First-principles data

chalcopyrite silver aluminum selenide, Se self-interstitial by r2SCAN with HSE06 band edges (remark: further charges may be stable) => ε(+/0) − E_v 0.47 eV, E_c − ε(+/0) 1.84 eV, ε(0/2-) − E_v 2.06 eV, E_c − ε(0/2-) 0.25 eV
hafnium oxide [Pca21, #29], Sr dopant on a Hf site by PBE0 (remark: the host may rearrange around Sr_Hf(+2); the host may rearrange around Sr_Hf(+1)) => ε(2+/+) − E_v 0.94 eV
diamond cubic Si [Fd-3m], Zn on Si's site next to interstitial C by DFT-r2SCAN (remark: Zn_Si–C_i(0) can rearrange into a lower defect; Zn_Si–C_i(0) has rearranged away from the named sites; the host may rearrange around Zn_Si–C_i(0); Zn_Si–C_i can rearrange into a lower defect) => ε(0/-) − E_v 1.21 eV
lithium tantalate [Pnma, #62], W dopant on a Ta site by DFT-HSE06 => ε(+/0) − E_v 3.17 eV, E_c − ε(+/0) 1.07 eV, ε(0/-) − E_v 4.05 eV, E_c − ε(0/-) 0.19 eV
amorphous Al2MgO4, B interstitial, mean over sites by DFT-HSE06 (remark: this method failed its lab check; a learned potential made the glass) => ε(3+/2+) − E_v 4.44 eV, E_c − ε(3+/2+) 0.73 eV, ε(2+/+) − E_v 3.34 eV, E_c − ε(2+/+) 1.83 eV, ε(3+/+) − E_v 3.89 eV, E_c − ε(3+/+) 1.28 eV
AgIn3P2Te2 [P-4m2, #115], antisite In on the Ag sublattice by r2SCAN+rVV10 with HSE06 band edges (remark: further charges may be stable) => ε(2+/0) − E_v 0.67 eV, E_c − ε(2+/0) 0.05 eV
CuAlTeS [Cc], interstitial H by DFT-HSE06 => ε(+/-) − E_v 0.86 eV, E_c − ε(+/-) 1.62 eV
Ba(AsF6)F [P-1, #2], K dopant on a Ba site by DFT-HSE06 => ε(+/0) − E_v 0.26 eV, E_c − ε(+/0) 6.12 eV, ε(0/-) − E_v 1.43 eV, E_c − ε(0/-) 4.95 eV
BaP8 [P-1, #2], H interstitial by DFT-HSE06 => ε(+/-) − E_v 1.05 eV, E_c − ε(+/-) 0.40 eV
Mg2Si2AsP3 [C2, #5], Mg vacancy by DFT-HSE06 (remark: further charges may be stable) => ε(4+/3+) − E_v 0.26 eV, E_c − ε(4+/3+) 1.67 eV, ε(3+/0) − E_v 0.35 eV, E_c − ε(3+/0) 1.58 eV, ε(0/-) − E_v 0.63 eV, E_c − ε(0/-) 1.31 eV
wurtzite silicon carbide, P dopant on a Si site by r2SCAN with HSE06 band edges (remark: further charges may be stable) => ε(+/0) − E_v 3.12 eV, E_c − ε(+/0) 0.05 eV [experiment: SiC (6H, P63mc): defect level below the conduction band = 0.085 eV (for P, donor); SiC (phase not stated): defect level below the conduction band = 60 meV (for P, donor, hexagonal site)]
CdZnSe2 [P-4m2, #115], Dy dopant on a Cd site by r2SCAN+rVV10 with HSE06 band edges (remark: 4f levels left out) => ε(+/0) − E_v 1.82 eV, E_c − ε(+/0) 0.02 eV
yttrium gallium garnet [Ia-3d, #230], Ga self-interstitial by r2SCAN with HSE06 band edges => ε(+/0) − E_v 5.32 eV, E_c − ε(+/0) 0.03 eV
gamma-yttrium disilicate [P21/c, #14], O self-interstitial by DD-RSH-CAM (remark: further charges may be stable) => ε(2+/+) − E_v 2.04 eV, E_c − ε(2+/+) 6.69 eV, ε(+/0) − E_v 2.40 eV, E_c − ε(+/0) 6.34 eV, ε(0/2-) − E_v 4.45 eV, E_c − ε(0/2-) 4.29 eV
La2O2(SO4) [C2/c], Mg on La's site by r2SCAN with HSE06 band edges => ε(2+/+) − E_v 0.95 eV, E_c − ε(2+/+) 5.84 eV, ε(+/-) − E_v 1.35 eV, E_c − ε(+/-) 5.44 eV
K2AgSbS4 [Pnn2], interstitial H by DFT-HSE06 => ε(+/-) − E_v 1.02 eV, E_c − ε(+/-) 1.18 eV
cubic aluminum arsenide, complex of an O dopant on an As site and a Be dopant on an Al site by DFT-r2SCAN (remark: the host may rearrange around Be_Al–O_As(-2); at or just beyond a band edge in HSE06) => ε(0/2-) − E_v 1.90 eV
CdAlSbTe [R3m, #160], In dopant on a Cd site by DFT-HSE06 => ε(+/-) − E_v 1.63 eV, E_c − ε(+/-) 0.15 eV
AgCuIn2S4 [I-42m], In vacancy by DFT-HSE06 => ε(+/0) − E_v 0.26 eV, E_c − ε(+/0) 0.82 eV
Ca6Bi2AsP [P21/c, #14], Bi vacancy by DD-RSH-CAM => ε(3+/2+) − E_v 0.50 eV, E_c − ε(3+/2+) 0.98 eV, ε(2+/+) − E_v 0.78 eV, E_c − ε(2+/+) 0.71 eV, ε(+/0) − E_v 1.49 eV, E_c − ε(+/0) 0.00 eV
K-phase YSiO2N [C2/c], N vacancy, site 8f at 0.1 0.34 0.12 by DFT-HSE06 (remark: By its imaginary polar vibration the perfect crystal would distort at 0 K, and these numbers are for the undistorted form) => ε(3+/+) − E_v 1.39 eV, E_c − ε(3+/+) 4.38 eV, ε(+/-) − E_v 4.74 eV, E_c − ε(+/-) 1.03 eV
CdGeN2 [Pna21], Ge on Cd's site by DD-RSH-CAM (remark: further charges may be stable) => ε(2+/+) − E_v 2.46 eV, E_c − ε(2+/+) 0.07 eV, ε(+/0) − E_v 2.51 eV, E_c − ε(+/0) 0.02 eV
CdSe [P63mc], Li on Cd's site, site 2b at 1/3 2/3 0.25 by DD-RSH-CAM (remark: further charges may be stable) => ε(+/-) − E_v 0.48 eV, E_c − ε(+/-) 1.58 eV
TlCd(NO2)3 [R3, #146], Cl dopant on an O site, site 9b at 0.0 0.77 0.29 by DFT-HSE06 => ε(+/0) − E_v 0.94 eV, E_c − ε(+/0) 2.92 eV, ε(0/-) − E_v 2.19 eV, E_c − ε(0/-) 1.67 eV